{"compound": "Rh8HfIn3", "space_group": "P3m1", "method": "BLYP", "conventional cell volume [Å³]": 212.2, "number of atoms in the cell": 12}
{"compound": "TiScLiO4", "space_group": "C2", "method": "r²SCANh", "cell volume V (Z = 2) [Å³]": 151.1}
{"compound": "NbVC", "space_group": "P2/m", "method": "LDA", "conventional cell volume (Z = 2) [Å³]": 71.86, "volume per atom [Å³]": 11.98}
{"compound": "AlMn3Sc2", "space_group": "C2", "method": "r2SCAN", "unit-cell volume (12 atoms) [Å³]": 211.8}
{"compound": "hcp Ga", "method": "MACE-MPA-0 (machine-learned potential)", "cell volume (2 atoms) [Å³]": 37.87}
{"compound": "ZrCu4O4", "space_group": "P21/c", "method": "r2SCAN", "volume of the unit cell [Å³]": 934.6, "number of formula units Z": 8}
{"compound": "Ti2SiPTe2", "space_group": "P-4m2", "method": "r²SCAN+rVV10", "unit cell volume (6 atoms) [Å³]": 121.2}
{"compound": "AgSrAsO4", "space_group": "Imma", "method": "r2SCAN", "unit-cell volume [Å³]": 411.3, "number of atoms in the cell": 28}
{"compound": "Bi3FeMo2O12", "space_group": "C2/c", "method": "r2SCAN", "volume of the conventional unit cell (Z = 4) [Å³]": 995.0, "volume per atom [Å³]": 13.82}
{"compound": "Mg8CdIr7F48", "space_group": "R-3", "method": "r2SCAN", "unit cell volume (hexagonal axes, 192 atoms) [Å³]": 2431}
{"compound": "quaternary Heusler CoFeCrGe", "space_group": "F-43m", "method": "r2SCAN", "cell volume V [Å³]": 182.7, "number of formula units Z": 4}
{"compound": "2H-Ge", "method": "PBEsol", "cell volume V [Å³]": 91.76, "number of atoms in the cell": 4, "volume per atom [Å³]": 22.94}
{"compound": "fcc Zn", "method": "PET-OMAD-S (machine-learned potential)", "conventional cell volume [Å³]": 56.89, "number of atoms in the cell": 4}
{"compound": "Hg3Cd3Se5Te", "space_group": "P3m1", "method": "PET-MAD-S 1.6 (machine-learned potential)", "cell volume V (Z = 1) [Å³]": 363.3}
{"compound": "rocksalt HgSe", "space_group": "Fm-3m", "method": "SevenNet-l3i5 (machine-learned potential)", "volume of the conventional unit cell [Å³]": 196.5, "number of atoms in the cell": 8}
{"compound": "A15 IrTi3", "method": "r²SCAN+D4", "volume of the unit cell (Z = 2) [Å³]": 124.4}
{"compound": "AgPdLa", "space_group": "Pmma", "method": "r2SCAN", "cell volume V [Å³]": 142.4, "number of formula units Z": 2}
{"compound": "C6H16ClN", "space_group": "P31c", "method": "rVV10", "unit-cell volume [Å³]": 398.2, "number of formula units Z": 2}
{"compound": "B2 AuMg", "method": "LDA", "volume of the conventional unit cell (2 atoms) [Å³]": 33.79}
{"compound": "ZnCdTe2", "space_group": "P-4m2", "method": "r²SCAN+rVV10", "volume of the conventional unit cell [Å³]": 124.9, "number of atoms in the cell": 4}
{"compound": "Ir7N2", "space_group": "P-3m1", "method": "r²SCAN+rVV10", "volume of the conventional unit cell (9 atoms) [Å³]": 115.0}
{"compound": "TaHfSi2", "space_group": "P21/m", "method": "PBEsol", "unit cell volume (Z = 2) [Å³]": 126.2, "volume per atom [Å³]": 15.77}
{"compound": "Sn3ZrS3Se5", "space_group": "P3m1", "method": "LDA", "cell volume V [Å³]": 278.2, "number of formula units Z": 1, "volume per atom [Å³]": 23.18}
{"compound": "Mn2OCl2", "space_group": "Fddd", "method": "r²SCAN+U", "conventional cell volume (40 atoms) [Å³]": 731.6}